According to r2SCAN meta-GGA, a (111)-oriented surface of Y₃InO [Pm3̄m] (terminated by half a layer of O over Y₃In) has a work function of 3.7 eV.
At the r2SCAN meta-GGA level, BaF₃ [P2₁/m] shows a mean electron effective mass of 4.40 m_e.
At the r2SCAN + SOC level, Ti₂FePd [P4/mmm] shows an orbital moments (spins along c, Ti) of -0.010 μB and an orbital moments (spins along a, Ti) of -0.006 μB.
According to r2SCAN meta-GGA, non-crystalline SiC₀.₅N₀.₆₇₄ (ρ = 2.801 g/cm³) (remark: a learned potential made the glass) has a static dielectric constant of 10.679.